Calculated properties

Zr4CoNiAs2 (space group Pm)
functional: r2SCAN
ħω_p: 2.15 eV
rms band velocity at the Fermi level: 2.51 ×10⁵ m/s
electrical resistivity times electron MFP: 28.6 ×10⁻¹⁶ Ω m²
smallest intraband plasma frequency: 1.85 eV
largest principal plasma frequency: 2.59 eV
ρλ product along the best axis: 21.1 ×10⁻¹⁶ Ω m²

Ba6Pb2NF (space group #225)
functional: r²SCAN+rVV10
ħω_p: 0.46 eV
rms band velocity at the Fermi level: 3.96 ×10⁵ m/s

Mo5Ge3 (space group #140)
functional: r2SCAN
ħω_p: 3.11 eV
rms band velocity at the Fermi level: 3.21 ×10⁵ m/s
electrical resistivity times electron MFP: 17.3 ×10⁻¹⁶ Ω m²
smallest intraband plasma frequency: 2.98 eV
largest principal plasma frequency: 3.34 eV
ρλ product along the best axis: 14.7 ×10⁻¹⁶ Ω m²

Sr2CaAu4Ga3 (space group #115)
functional: r2SCAN
ħω_p: 4.24 eV
rms band velocity at the Fermi level: 5.87 ×10⁵ m/s
electrical resistivity times electron MFP: 16.9 ×10⁻¹⁶ Ω m²
smallest intraband plasma frequency: 3.46 eV
largest principal plasma frequency: 4.58 eV
ρλ product along the best axis: 13.9 ×10⁻¹⁶ Ω m²